With r²SCAN+D3(BJ)-ATM+SOC, we obtain for monoclinic ScIn2AlGaN5 in Cm a volume of 13.2 Å³/atom.